Within PET-OMat-S (machine-learned potential), Zr2Nb2B3 (C2/m, no. 12) is found to have a unit cell volume (14 atoms) of 213.2 Å³.
TaPd2Al (Cmmm, no. 65) was studied in HSE06, where its unit cell volume (8 atoms) equals 120.3 Å³.
MgHfIrRh (F-43m, no. 216) was studied in LDA, where its cell volume equals 245.6 Å³ and its number of formula units Z equals 4.
Mg3Au2Cd (P-3m1) was studied in r2SCAN, where its conventional cell volume equals 111.2 Å³ and its number of atoms in the cell equals 6.